According to DFT-r2SCAN, LaIrAl (space group Pnma) has an elastic stiffness constant C44 of 50.3 GPa, an elastic stiffness constant C55 of 31.7 GPa and an elastic stiffness constant C66 of 50.2 GPa. According to r²SCAN+U, ZnCrP2O7 (space group P-1) has an elastic stiffness constant C45 of -6.2 GPa, an elastic stiffness constant C46 of 8.3 GPa and an elastic stiffness constant C56 of -4.9 GPa.